Q: What does PBE give for Pt3Mg3Sn2 (Pmm2)?
A: The volume of the conventional unit cell is 145.5 Å³, the number of formula units Z is 1 and the volume per atom is 18.19 Å³.

Q: What does r2SCAN give for double perovskite Eu2MgIrO6?
A: The volume of the conventional unit cell is 237.6 Å³ and the number of formula units Z is 2.

Task: estimate the HSEsol result for TiV2O6 (Amm2).
Answer: volume of the conventional unit cell (Z = 4) 349.9 Å³

Task: estimate the HSE06 result for AgAuCuSbTe4 (P222).
Answer: volume of the conventional unit cell (8 atoms) 217.4 Å³

Task: estimate the PBE result for Sc2GaAlO6 (Cm).
Answer: volume of the conventional unit cell 228.2 Å³ and number of formula units Z 2

Task: estimate the HSE06 result for CaBe(CO3)2 (I-42d).
Answer: volume of the conventional unit cell (Z = 4) 410.4 Å³

Q: What does rigid-ion Morse (force field) give for Mg5Zn3O8 (I4/mmm)?
A: The volume of the conventional unit cell is 299.1 Å³, the number of formula units Z is 2 and the volume per atom is 9.348 Å³.

Task: estimate the SCAN result for Li2Zn2AsP (P-4m2).
Answer: volume of the conventional unit cell 97.08 Å³, number of formula units Z 1 and volume per atom 16.18 Å³

Q: What does r2SCAN give for LiEu2(CN2)I3 (Fd-3m)?
A: The volume of the conventional unit cell (144 atoms) is 3508 Å³.

Q: What does r2SCAN+U give for Na2MnScO3F (P4/nmm)?
A: The volume of the conventional unit cell is 182.2 Å³ and the number of atoms in the cell is 16.

Q: What does r2SCAN+rVV10 give for Rb2KCu3P2 (R-3m)?
A: The volume of the conventional unit cell (hexagonal axes, 24 atoms) is 588.7 Å³.

Q: What does SevenNet-l3i5 (machine-learned potential) give for Mg4Au3Al (R-3m)?
A: The volume of the conventional unit cell (hexagonal axes, 24 atoms) is 439.0 Å³ and the volume per atom is 18.29 Å³.

Q: What does r2SCAN give for Y5MgIn4 (P4/mmm)?
A: The volume of the conventional unit cell is 265.8 Å³ and the number of formula units Z is 1.

Task: estimate the optB88-vdW result for PbSnO2 (P4mm).
Answer: volume of the conventional unit cell 83.33 Å³ and number of formula units Z 1

Q: What does r2SCANh give for MgHg4STe4 (Imm2)?
A: The volume of the conventional unit cell (20 atoms) is 649.4 Å³ and the volume per atom is 32.47 Å³.

Task: estimate the r2SCAN result for ScTa4N5 (R-3m).
Answer: volume of the conventional unit cell (hexagonal axes) 321.0 Å³ and number of formula units Z 3

Task: estimate the r2SCAN result for TaCo4P2 (P42/mnm).
Answer: volume of the conventional unit cell 160.6 Å³ and number of atoms in the cell 14

Q: What does r2SCAN give for Nb4CuC2 (P63/mmc)?
A: The volume of the conventional unit cell is 196.4 Å³, the number of formula units Z is 2 and the volume per atom is 14.03 Å³.

Q: What does PBEsol give for YPdAs (P-6m2)?
A: The volume of the conventional unit cell is 58.81 Å³ and the number of atoms in the cell is 3.

Task: estimate the HSE06 result for zincblende zinc sulphide.
Answer: volume of the conventional unit cell 159.7 Å³ and number of atoms in the cell 8

Task: estimate the PET-OMat-S (machine-learned potential) result for Ga2STe2 (Imm2).
Answer: volume of the conventional unit cell 301.5 Å³ and number of formula units Z 2

Task: estimate the PBEsol result for Cu2SiTe3 (Cc).
Answer: volume of the conventional unit cell (24 atoms) 610.6 Å³

Q: What does MACE-MPA-0 (machine-learned potential) give for Ti2CO (P4/mmm)?
A: The volume of the conventional unit cell is 39.72 Å³ and the number of formula units Z is 1.

Q: What does r2SCAN+rVV10 give for CsSm2CuSe4 (Cmcm)?
A: The volume of the conventional unit cell is 896.3 Å³, the number of atoms in the cell is 32 and the volume per atom is 28.01 Å³.

Q: What does HSE06 give for AuCuAg2 (P4/mmm)?
A: The volume of the conventional unit cell is 65.14 Å³, the number of atoms in the cell is 4 and the volume per atom is 16.28 Å³.

Task: estimate the PBEsol result for BaAu2 (P6/mmm).
Answer: volume of the conventional unit cell (3 atoms) 82.16 Å³

Q: What does LAK give for YbPt3 (Pm-3m)?
A: The volume of the conventional unit cell is 68.83 Å³, the number of atoms in the cell is 4 and the volume per atom is 17.21 Å³.

Task: estimate the PET-OMat-S (machine-learned potential) result for Nb2Si3C5 (R3m).
Answer: volume of the conventional unit cell (hexagonal axes) 361.3 Å³ and number of formula units Z 3

Q: What does r2SCAN give for CsHfF5 (P4/m)?
A: The volume of the conventional unit cell (Z = 1) is 151.5 Å³.

Task: estimate the PET-OMAD-S (machine-learned potential) result for Cs2KIrBr6 (Fm-3m).
Answer: volume of the conventional unit cell 1361 Å³ and number of formula units Z 4

Q: What does HSE06 give for Na2Pd3O4 (Immm)?
A: The volume of the conventional unit cell is 219.7 Å³ and the number of formula units Z is 2.

Q: What does HSE06+D3(BJ) give for WHfS4 (P-6m2)?
A: The volume of the conventional unit cell is 112.3 Å³ and the number of atoms in the cell is 6.